DFT results

At the r2SCAN level, Rb2Tl2ZnF6 (C2/m) shows an energy above hull of 83 meV/atom, a cohesive energy of 3.55 eV/atom, a density of 5.48 g/cm³ and a formation energy with spin-orbit coupling of -2.387 eV/atom.
According to r2SCAN, BaZrF6 (P21/c) has an energy above hull of 0.0 meV/atom, a cohesive energy of 5.80 eV/atom and a density of 5.01 g/cm³.
At the r2SCAN level, ZnSeO₃ (Pbca) shows an energy above hull of 0.0 meV/atom, a cohesive energy of 3.70 eV/atom and a density of 4.73 g/cm³. Experimentally, ZnSeO3 (orthorhombic) has a density of 4.75 g/cm³ (calculated from X-ray cell).
At the r2SCAN level, LiScIrSb (F-43m) shows an energy above hull of 37 meV/atom, a cohesive energy of 4.70 eV/atom, a density of 9.20 g/cm³ and a formation energy with spin-orbit coupling of -0.870 eV/atom.
According to r²SCAN+rVV10, Rb₃Y₂PuTe₆ (C2/m) has an energy above hull of 0.0 meV/atom, a cohesive energy of 4.08 eV/atom, a density of 5.34 g/cm³ and a formation energy with spin-orbit coupling of -1.577 eV/atom.
According to r²SCAN+rVV10, C₇H₁₁Cl₃O (P-1) has an energy above hull of 155 meV/atom, a cohesive energy of 4.20 eV/atom and a density of 1.55 g/cm³.
At the r²SCAN+U level, Ba₄FeTi₂O₁₀ (Cmce) shows an energy above hull of 8 meV/atom and a density of 5.76 g/cm³.
According to r2SCAN, NaYb(CO₃)F₂ (Pnma) has an energy above hull of 0.0 meV/atom, a cohesive energy of 5.41 eV/atom, a density of 5.00 g/cm³ and a formation energy with spin-orbit coupling of -2.802 eV/atom.
According to r2SCAN, MgGeAs2 (I-42d) has an energy above hull of 8 meV/atom, a cohesive energy of 3.19 eV/atom and a density of 4.16 g/cm³.
According to r²SCAN+U, BaMo(PO4)2 (P-3) has an energy above hull of 6 meV/atom and a density of 4.31 g/cm³.
At the r²SCAN+U level, Pb2YNpO6 (P21/c) shows an energy above hull of 80 meV/atom and a density of 8.77 g/cm³.
According to r²SCAN+rVV10, TlScIn₂Cl₆ (R-3) has an energy above hull of 24 meV/atom, a cohesive energy of 3.62 eV/atom, a density of 3.93 g/cm³ and a formation energy with spin-orbit coupling of -1.624 eV/atom.
According to r2SCAN, Ag₄P₃Se₄ (P-1) has an energy above hull of 0.0 meV/atom, a cohesive energy of 3.04 eV/atom and a density of 5.40 g/cm³.
According to r²SCAN+rVV10, Li2Sn3Br8 (C2/m) has an energy above hull of 58 meV/atom, a cohesive energy of 3.01 eV/atom, a density of 4.10 g/cm³ and a formation energy with spin-orbit coupling of -1.042 eV/atom.
At the r2SCAN level, Ba2Au2HgH6 (C2/m) shows an energy above hull of 50 meV/atom, a cohesive energy of 2.67 eV/atom, a density of 7.39 g/cm³ and a formation energy with spin-orbit coupling of -0.361 eV/atom.
At the r²SCAN+U level, Ca₂MnVO₇ (Cm) shows an energy above hull of 98 meV/atom and a density of 3.10 g/cm³.
At the r²SCAN+rVV10 level, C₈H₁₀N₈O₂ (P2₁/c) shows an energy above hull of 240 meV/atom, a cohesive energy of 4.74 eV/atom and a density of 1.64 g/cm³.
At the r²SCAN+rVV10 level, AgBi₂SbS₅ (Cmc2₁) shows an energy above hull of 51 meV/atom, a cohesive energy of 3.25 eV/atom, a density of 6.09 g/cm³ and a formation energy with spin-orbit coupling of -0.250 eV/atom.
At the r2SCAN level, Sr₂NpZrO₆ (C2/m) shows an energy above hull of 23 meV/atom, a cohesive energy of 6.56 eV/atom, a density of 6.66 g/cm³ and a formation energy with spin-orbit coupling of -3.477 eV/atom.
According to r²SCAN+rVV10, C₂₀H₁₈O₈ (P-1) has an energy above hull of 277 meV/atom, a cohesive energy of 5.06 eV/atom and a density of 1.60 g/cm³.
At the r²SCAN+U level, Mn4OF6 (P63mc) shows an energy above hull of 53 meV/atom and a density of 4.53 g/cm³.
At the r²SCAN+U level, HgIn₂NpBr₆ (R3) shows an energy above hull of 144 meV/atom and a density of 4.58 g/cm³.
According to r2SCAN, Ba2DyBiO6 (Fm-3m) (remark: 4f levels left out) has an energy above hull of 6 meV/atom, a density of 7.74 g/cm³ and a formation energy with spin-orbit coupling of -2.637 eV/atom.
According to r²SCAN+rVV10, La₄PN₂Te₂ (C2/m) has an energy above hull of 111 meV/atom, a cohesive energy of 5.63 eV/atom, a density of 5.98 g/cm³ and a formation energy with spin-orbit coupling of -1.735 eV/atom.